{"compound": "Re(NH3)2O(OH)2·2H2O", "space_group": "C2", "method": "the RPA on the spins' coupling (on r2SCAN+U's orbitals)", "RPA energy gain of ferromagnetic over antiparallel alignment [meV per magnetic atom]": -569, "superexchange interaction via one bridging anion in the random-phase approximation [meV]": -284.6}